LiNbO3-type FeInO3 (#161) by HSE06 → computed band gap 3.62 eV
ZnMoO4·H2O (C2/c) by HSE06 → computed least direct gap 4.96 eV, computed band gap with spin-orbit coupling 4.88 eV
TiSi2(111) (Fddd)/AlGaAs2(100) (P-4m2) [zincblende (110)] junction by r²SCAN+rVV10 (remark: this method failed a lab check: work of separation) → work of separation 1.05 J/m²
C15H14BrNO2 (#2) by r²SCAN+rVV10 shifted to the HSE06 gap → refractive index at long wavelengths 1.79, electronic permittivity 3.22, refractive index at 589 nm 1.84, birefringence at long wavelengths 0.334, birefringence at 589 nm 0.377, Abbe number 23